PBE+U run on Fe4 Li1 Mn1 O8 (space group C2/m) finished: theoretical density = 4.58 g/cm^3
DFT-r2SCAN run on Co1 Mo1 N2 (space group R3m) finished: largest site-resolved magnetic moment = 2.00 μB, spontaneous magnetization = 0.00 T, energy by which FM order is favored over the best competing order = -74 meV per magnetic atom